With revM06, we obtain for KNaBeGeCl6 [R3] a theoretical Eg (direct) of 6.935 eV.
Calculations on C4H4O4Br2 [C2/c] with HSE yield a theoretical lowest direct bandgap of 5.08 eV and a theoretical Eg (with SOC) of 5.04 eV.
Calculations on Pd2SnO6 [C2/m] with r2SCAN+rVV10 and r2SCAN yield a strongest infrared line wavenumber of 511 cm⁻¹, an intensity of the strongest IR band of 2111 km/mol, a combined IR intensity of all vibrational modes of 5623 km/mol and a largest ωLO among the polar modes of 634 cm⁻¹.
With r²SCAN, we obtain for SrPt4P6 [C2/c] a phonon thermal conductivity κph in the direction where it is highest, from the Boltzmann equation with r2SCAN at room temperature of 15.80 W/(m·K).
Calculations on a cubic YSe(100)/cubic ErAs(100) stack with r2SCAN+rVV10 yield an interfacial work of separation of 1.79 J m-2, a shortest film–substrate distance of 2.84 Å and a work function of YSe minus that of ErAs of -1.46 eV.
With r2SCAN+U, we obtain for the (010) surface of Na2NiCrF7 [Imma] (ending in NiF (out of NaNiF) over 2 F, from the bulk band edges) an E_vac − E_CBM of 2.06 eV.
With rev-vdW-DF2, we obtain for Ba9Bi4C6H6Te4I5F17 [P3] a magnetic moment per atom of 0.00 Bohr magnetons per atom.
With GGA-PBEsol, we obtain for ordered Al0.75In0.25Se [Pm-3m] (+0.8% uniaxial strain along [110]) (remark: without LO-TO splitting) a highest phonon wavenumber at q = 0 (without LO–TO splitting) of 186 cm⁻¹.